Computed values

1. Tl₂MgCdBr₆ (space group R-3): r2SCAN+rVV10 unit cell volume (hexagonal axes) 893.7 Å³, number of formula units Z 3
2. TaNb₃V₈ (space group P3m1): r²SCAN volume of the unit cell 180.4 Å³, number of formula units Z 1
3. Pd₄Cu₅ (space group Immm): MEAM (force field) unit cell volume (Z = 2) 229.1 Å³
4. BaPtIn₃ (space group I4mm): SevenNet-l3i5 (machine-learned potential) volume of the conventional unit cell (Z = 2) 278.7 Å³
5. Pt₄Te₇S (space group P3m1): rVV10 unit cell volume (12 atoms) 310.9 Å³
6. spinel CdCr₂Se₄: PBEsol, at 300 K with vibrations, on the crystal relaxed again in that unit cell volume 1228 Å³, number of atoms in the cell 56
7. SiGe (space group Amm2): PBE+SOC volume of the conventional unit cell 353.9 Å³, number of formula units Z 8
8. LaMgCu₂ (space group P6₃/mmc): r²SCAN unit cell volume (Z = 2) 166.9 Å³
9. CaPbMnSe₃ (space group Cmcm): r2SCAN+rVV10 volume of the conventional unit cell (24 atoms) 622.8 Å³
10. GeSiO₄ (space group P2₁/c): GGA-PBEsol unit cell volume 103.4 Å³, number of atoms in the cell 12
11. LiScGe2O6 (space group Pmc21): r²SCAN unit cell volume 185.6 Å³, number of atoms in the cell 20, volume per atom 9.280 Å³
12. Ti₂CN (space group C2/m): GFN1-xTB (tight binding) cell volume V (16 atoms) 152.5 Å³